Calculated properties

According to r²SCANh, Ga4GeSe4 (space group I-4) has an E_f of -0.62 eV/atom.
At the r²SCAN+U level, KPu2Cl7 (space group Cmmm) shows an E_f of -2.38 eV/atom.
At the rVV10 level, monoclinic FeC2N2Se2 (space group C2/m) (remark: not the ground state) shows an E_f of 0.27 eV/atom.
At the r²SCAN level, orthorhombic Y2Ir (space group Pnma) shows an E_f of -0.74 eV/atom.